Computed values

formula & symmetry & case & theory & result \\
\hline
trigonal selenium(10-10) & - & Se-terminated, with Se and Se beneath & r2SCAN+rVV10 & outward shift δz of outer Se atoms with respect to mid-slab -0.01 Å \\
NaOH & P21/m & (110) surface, ending in H over NaO & r2SCAN+rVV10 & outward shift δz of outer H atoms with respect to mid-slab 0.57 Å \\
KPb$_2$Br$_5$(112) & I4/mcm & terminated by a half-occupied layer of Br, with Br beneath & r2SCAN+rVV10 & outward shift δz of outer Br atoms with respect to mid-slab 0.06 Å \\
Zr5Pb3S & P63/mcm & (10-10) surface, ending in Pb over Zr & r²SCAN & outward shift δz of outer Pb atoms with respect to mid-slab 0.14 Å \\
MnSc$_2$TeO$_8$(021) & Cmmm & terminated by a half-occupied layer of O, with a half-occupied layer of TeO$_2$, a half-occupied layer of O and Sc beneath & r2SCAN+U & outward shift δz of outer O atoms with respect to mid-slab -0.10 Å \\
zirconium silicon selenide (ZrSiSe) & P4/nmm & (001) surface, Se-terminated, with Zr beneath & r²SCAN & outward shift δz of outer Se atoms with respect to mid-slab 0.06 Å \\
Nb$_2$Rh$_2$GaSb(001) & I-42d & terminated by a half-occupied layer of Rh, with Nb$_2$GaSb beneath & r²SCAN & outward shift δz of outer Rh atoms with respect to mid-slab -0.28 Å \\
FeB-type manganese monoboride(001) & Pnma & MnB-terminated, with MnB beneath & r²SCAN & outward shift δz of outer Mn atoms with respect to mid-slab 0.03 Å; outward shift δz of outer B atoms with respect to mid-slab -0.10 Å \\
orthorhombic barium disilicide(100) & Pnma & Ba-terminated, with Si, Ba and 3 Si beneath & r²SCAN & outward shift δz of outer Ba atoms with respect to mid-slab -0.26 Å \\
Ca$_5$GeSe$_6$(131) & C2/m & Ca$_5$GeSe$_6$-terminated, with Ca$_5$GeSe$_6$ beneath & r2SCAN+rVV10 & outward shift δz of outer Se atoms with respect to mid-slab 0.02 Å; outward shift δz of outer Ca atoms with respect to mid-slab -0.07 Å; outward shift δz of outer Ge atoms with respect to mid-slab -0.20 Å \\
Sr$_2$RhF$_7$(001) & P2$_1$/c & Sr-terminated, with F, F and F beneath & r²SCAN & outward shift δz of outer Sr atoms with respect to mid-slab -0.26 Å \\
MgRu2O6 & P42/mnm & (110) surface, ending in 2 O over O & r²SCAN & outward shift δz of outer O atoms with respect to mid-slab -0.01 Å \\
TlTi$_5$Se$_8$(100) & C2/m & Se-terminated, with Ti beneath & r²SCAN & outward shift δz of outer Se atoms with respect to mid-slab 0.11 Å \\
SrTi2O5 & Cmcm & (010) surface, ending in 2 O over Sr & r²SCAN & outward shift δz of outer O atoms with respect to mid-slab 0.13 Å \\
HfGe(111) & Fm-3m & terminated by a half-occupied layer of Hf, with Ge beneath & r²SCAN & outward shift δz of outer Hf atoms with respect to mid-slab -0.60 Å \\
Sc$_2$Mg$_2$PdPt$_2$Zn(112) & P-4m2 & Sc$_2$Mg$_2$PdPt$_2$Zn-terminated, with Sc$_2$Mg$_2$PdPt$_2$Zn beneath & r²SCAN & outward shift δz of outer Mg atoms with respect to mid-slab 0.10 Å; outward shift δz of outer Pd atoms with respect to mid-slab -0.10 Å; outward shift δz of outer Pt atoms with respect to mid-slab -0.21 Å; outward shift δz of outer Zn atoms with respect to mid-slab -0.06 Å \\
MnCo$_2$(001) & Cmcm & MnCo$_2$-terminated, with MnCo$_2$ beneath & r²SCAN & outward shift δz of outer Mn atoms with respect to mid-slab 0.07 Å \\
Ru$_2$Pt$_3$(10-11) & R-3m & Pt-terminated, with Ru, Pt and Ru beneath & r²SCAN & outward shift δz of outer Pt atoms with respect to mid-slab -0.21 Å \\
BaNb2O6 & C2221 & (001) surface, ending in half a plane of O over O & r²SCAN & outward shift δz of outer O atoms with respect to mid-slab 0.17 Å \\
Ca$_2$SnO$_2$S$_2$(001) & C2/m & S-terminated, with Ca beneath & r²SCAN & outward shift δz of outer S atoms with respect to mid-slab 0.01 Å \\
Zn$_3$Sn$_2$O$_7$(100) & Cmc2$_1$ & ZnO-terminated, with O beneath & r²SCAN & outward shift δz of outer Zn atoms with respect to mid-slab -0.21 Å; outward shift δz of outer O atoms with respect to mid-slab -0.03 Å \\
Sr$_3$TiO$_5$(112) & I4/mcm & terminated by a half-occupied layer of Sr$_4$O$_2$, with 2 O beneath & r²SCAN & outward shift δz of outer O atoms with respect to mid-slab 0.01 Å \\
SnS & Cmc21 & (150) surface, ending in Sn over S and Sn & r2SCAN+rVV10 & outward shift δz of outer Sn atoms with respect to mid-slab -0.30 Å \\
CuCrZrS4 & Imma & (011) surface, ending in half a plane of Cr over Cu & r²SCAN & outward shift δz of outer Cr atoms with respect to mid-slab -0.49 Å \\